According to DFT-r2SCAN, Hf3Fe2Cu in P4/mmm has a magnetic moment per atom of 0.00 μ_B/atom. At the r²SCAN+rVV10 level, Ge2Sb2Te5(0001) on In2Si2O7(010) shows a W_sep of 0.579 J m⁻², a shortest nearest-neighbor distance across the interface of 2.88 Å and a dipole-induced potential shift at the interface of -0.852 eV. Experiment gives the interface of Si with LaScO3 (amorphous) a valence band offset of 2.5 eV (Si's edge is the higher, film, internal photoemission and photoconductivity) and a conduction band offset of 2 eV (LaScO3's edge is the higher, film, internal photoemission and photoconductivity). At the r²SCAN+rVV10 with HSE06 band edges level, Pnma LaScO3(100) on Fd-3m Si(100), fit 3 shows a valence band step from the substrate to the film of -3.52 eV and a conduction band step from the substrate to the film of 1.20 eV. According to r²SCAN+rVV10, rhombohedral SiAsTe3 in R-3 (at 300 K) has a median mean free path of heat-carrying phonons of 44 nm, a median group velocity of heat-carrying phonons of 1.9 km/s and a median τph (heat carriers) of 20 ps.